DFT results

LaSnOS<sub>2</sub> (space group P4/nmm, no. 129) / DFT-r2SCAN / intensity reflection coefficient at 450 nm: 21 % / intensity reflection coefficient at 550 nm: 23 % / intensity reflection coefficient at 633 nm: 25 % / intensity reflection coefficient at 650 nm: 25 %
AgGaAl4 (space group P21/m) / DFT-r2SCAN / intensity reflection coefficient at 450 nm: 83 % / intensity reflection coefficient at 550 nm: 83 % / intensity reflection coefficient at 633 nm: 85 % / intensity reflection coefficient at 650 nm: 85 %
Y<sub>3</sub>Mg<sub>3</sub>IrPtCu (space group P-6, no. 174) / DFT-r2SCAN / intensity reflection coefficient at 450 nm: 55 % / intensity reflection coefficient at 550 nm: 59 % / intensity reflection coefficient at 633 nm: 61 % / intensity reflection coefficient at 650 nm: 60 %
Cu<sub>2</sub>Au<sub>6</sub>In (space group C2/m, no. 12) / DFT-r2SCAN / intensity reflection coefficient at 450 nm: 52 % / intensity reflection coefficient at 550 nm: 61 % / intensity reflection coefficient at 633 nm: 79 % / intensity reflection coefficient at 650 nm: 83 %